Calculated properties

Q: What does DFT-r2SCAN give for CdAlSbTe in R3m (temperature: 300, carriers: holes, doping: 19)?
A: The AMSET hole mobility along the second-best axis at 300 K is 138 cm2/V·s, the Fröhlich scattering fraction for holes in the impurity-free crystal at 300 K is 92 %, the polar optical phonon scattering rate of holes in the pure crystal at 300 K is 35.8 per ps, the AMSET carrier mobility at a p-type doping level of 10¹⁹ cm⁻³ and T = 300 K is 98 cm2/V·s, the AMSET electrical conductivity at 300 K for a hole concentration of 10¹⁹ cm⁻³ is 156 S/cm and the p-type PF_max (AMSET, best axis, 300 K) is 31.1 μW/(cm K²).